Simulation summary

PET-OMat-S (machine-learned potential) run on Mg2CdO3 in P-3m1, at 4 GPa finished: lattice thermal conductivity (κ_xx + κ_yy + κ_zz)/3 at 300 K = 9.381 W/(m·K), κ_ph(300 K) perpendicular to the c axis = 10.44 W/(m·K), lattice thermal conductivity κ_L along c at 300 K = 7.264 W/(m·K), average lattice thermal conductivity of the isotopically pure crystal at 300 K = 9.679 W/(m·K)